Simulation summary

Compound; Symmetry; Functional; Result
C2TiV; R-3m, no. 166; r2SCAN meta-GGA; "imaginary part of the dielectric constant due to interband transitions at 0.5 eV 46; imaginary part of the dielectric constant due to interband transitions at 0.75 eV 20; imaginary part of the dielectric constant due to interband transitions at 1 eV 12; imaginary part of the dielectric constant due to interband transitions at 1.25 eV 12; imaginary part of the dielectric constant due to interband transitions at 1.5 eV 13; imaginary part of the dielectric constant due to interband transitions at 2 eV 15"
dolomite-type B2BaO6Ti; R-3, no. 148; r2SCAN meta-GGA; "mean on-site interatomic force constant (IFC) for Ba 77 N/m; mean on-site interatomic force constant (IFC) for Ti 361 N/m; mean on-site interatomic force constant (IFC) for B 608 N/m; mean on-site interatomic force constant (IFC) for O 322 N/m"